formula & space group & theory & result \\
\hline
Zr5Rh6In & Immm & DFT-r2SCAN & volume of the conventional unit cell (24 atoms) 420.5 Å³ \\
C4H7K3O12P2 & P-1 & r2SCAN+rVV10 & unit cell volume 667.5 Å³; number of atoms in the cell 56 \\
Rb2VCl4Br2 & I4/mmm & DFT-r2SCAN & volume of the unit cell (Z = 2) 520.8 Å³ \\
PbZrS3 & Pnma & r2SCAN+rVV10 & volume of the conventional unit cell 476.8 Å³; number of atoms in the cell 20; volume per atom 23.84 Å³ \\
bromellite (beryllia) & - & DFT-PBEsol & cell volume (Z = 2) 27.56 Å³ \\
Sr2NbPbO6 & P4/mmm & DFT (LDA) & unit cell volume 143.7 Å³; number of atoms in the cell 10 \\
Ti2S & Pnnm & DFT-PBEsol & unit cell volume (Z = 12) 510.1 Å³ \\
Zn2STe & P3m1 & PBEsol+D3(BJ) & unit cell volume 181.2 Å³; number of atoms in the cell 8 \\